Calculated properties

thiodithiazyl dichloride (P2₁, No. 4) was studied in r²SCAN+D4, where its unit-cell volume (14 atoms) equals 299.3 Å³ and its volume per atom equals 21.38 Å³.
Within r²SCAN+U, MoCrBa₂O₆ (I4/mmm, No. 139) is found to have a unit-cell volume (20 atoms) of 257.8 Å³ and a volume per atom of 12.89 Å³.
Within r²SCAN+rVV10, hexagonal lanthanum bromide is found to have a unit-cell volume (Z = 2) of 247.6 Å³ and a volume per atom of 30.95 Å³.
Within r²SCAN, ErKS₂ (R3̄m, No. 166) is found to have a unit-cell volume (hexagonal axes, 12 atoms) of 303.1 Å³.
Hg₈Se₇S (F4̄3m, No. 216) was studied in r²SCAN, where its unit-cell volume equals 1862 Å³ and its number of atoms in the cell equals 64.
ruthenium aluminide (P6̄m2, No. 187) was studied in revPBE, where its unit-cell volume equals 28.64 Å³, its number of atoms in the cell equals 2 and its volume per atom equals 14.32 Å³.
Within r²SCAN, ZnCo₂ZrHf (Imm2, No. 44) is found to have a unit-cell volume (Z = 2) of 156.3 Å³ and a volume per atom of 15.63 Å³.
Within LDA, WPBr (P6̄m2, No. 187) is found to have a unit-cell volume (6 atoms) of 104.7 Å³.
Cd₂SrSb₂ (P3̄m1, No. 164) was studied in r²SCAN+rVV10, where its unit-cell volume (Z = 1) equals 151.1 Å³.
Within r²SCAN+U, WNi₁₂Ca₇O₃₂ (P1, No. 1) is found to have a unit-cell volume of 575.6 Å³, a number of formula units Z of 1 and a volume per atom of 11.07 Å³.
TiVSTe3 (P3m1) was studied in r²SCAN+rVV10, where its unit-cell volume (6 atoms) equals 149.8 Å³.
Within r²SCAN, Ni₂ThSi (P6₃/mmc, No. 194) is found to have a unit-cell volume of 133.1 Å³ and a number of formula units Z of 2.
Pu2C3-type lutetium sesquicarbide (I4̄3d, No. 220) was studied in r²SCAN, where its unit-cell volume equals 510.3 Å³, its number of atoms in the cell equals 40 and its volume per atom equals 12.76 Å³.
Within r²SCAN, BiAgFr₂F₆ (Fm3̄m, No. 225) is found to have a unit-cell volume (40 atoms) of 836.4 Å³ and a volume per atom of 20.91 Å³.
Within r²SCAN, In₂Fe (Fmmm, No. 69) (remark: not the ground state) is found to have a unit-cell volume (24 atoms) of 474.7 Å³ and a volume per atom of 19.78 Å³.
NiV2Cl6 (R-3) was studied in r²SCAN+U, where its unit-cell volume (hexagonal axes, Z = 6) equals 1205 Å³ and its volume per atom equals 22.32 Å³.
galena (lead sulfide) (Fm3̄m, No. 225) was studied in WC, where its unit-cell volume equals 209.8 Å³ and its number of formula units Z equals 4.
Rb2BaAs2 (R3m) was studied in HSE06, where its unit-cell volume (hexagonal axes) equals 586.2 Å³ and its number of formula units Z equals 3.
chalcopyrite zinc tin arsenide was studied in PET-MAD-S 1.6 (machine-learned potential), where its unit-cell volume equals 405.0 Å³ and its number of atoms in the cell equals 16.
zinc germanium phosphide (Aem2, No. 39) was studied in PBEsol, where its unit-cell volume equals 633.0 Å³, its number of atoms in the cell equals 32 and its volume per atom equals 19.78 Å³.
Within PET-OMAD-S (machine-learned potential), Sn₂Si (Imm2, No. 44) is found to have a unit-cell volume (Z = 4) of 351.4 Å³.
Al₄PSb₃ (R3m, No. 160) was studied in HSE06, where its unit-cell volume (hexagonal axes) equals 647.7 Å³ and its number of atoms in the cell equals 24.
potassium phosphide (P6₃/mmc, No. 194) was studied in PET-OMAD-S (machine-learned potential), where its unit-cell volume equals 273.1 Å³ and its number of formula units Z equals 2.
Within HSE06, LaAsO₃ (P2₁/c, No. 14) is found to have a unit-cell volume (20 atoms) of 303.8 Å³.